MoPd12Al3 (space group P4/mmm) by r2SCAN meta-GGA -> volume 14.6 A^3/atom
rhombohedral Ti3Co4Cu (space group R-3m) by r2SCAN meta-GGA -> volume 12.5 A^3/atom
cubic Ba3BiO (space group Pm-3m), -1% (111) biaxial strain by r2SCAN meta-GGA -> volume 31.9 A^3/atom
monoclinic Na2ScSbSe2S2 (space group P2/m) by r2SCAN meta-GGA -> volume 23.0 A^3/atom
monoclinic Ti2OsTe4 (space group Cm) by r2SCAN+rVV10 -> volume 23.5 A^3/atom
NaLi2Mg6Ga3Te12 (space group Pmn21) by r2SCAN+rVV10 -> volume 32.3 A^3/atom
hexagonal Lu3Zr2Bi3 (space group P63/mcm) by r2SCAN+rVV10 -> volume 25.1 A^3/atom
trigonal BaCa2As2 (space group P-3m1) by r2SCAN+rVV10 -> volume 32.5 A^3/atom
Pu5Pb3 (space group I4/mcm) by r2SCAN meta-GGA -> volume 29.4 A^3/atom
tetragonal KHI2 (space group I4/mcm) by DFT (PBEsol) -> volume 33.6 A^3/atom
monoclinic InAl2NSb2 (space group Cm) by HSE06 hybrid DFT -> volume 22.8 A^3/atom
tetragonal Sr2Pd4GaAs3 (space group P-4m2) by r2SCAN meta-GGA -> volume 19.8 A^3/atom